Calculated properties

Calculations on Ca₃ClH₅ (space group #63) with r²SCAN yield a calculated band gap of 2.5 eV.
Calculations on P₄SSc₅ (space group #139) (9 GPa) with EV93 yield a calculated band gap of 0.0 eV.